Calculated properties

InAlPAs (P3m1) was studied in GGA-PBE, where its unit cell volume equals 99.43 Å³ and its number of atoms in the cell equals 4. Within r²SCAN, PrBS3 (Pna21) is found to have a unit cell volume (Z = 4) of 416.4 Å³. Within r²SCAN, CdSnBiSb (I2₁2₁2₁) is found to have a unit cell volume (Z = 4) of 584.4 Å³. DyAlGe (Cmcm) was studied in GGA-PBE, where its unit cell volume equals 245.2 Å³ and its number of atoms in the cell equals 12.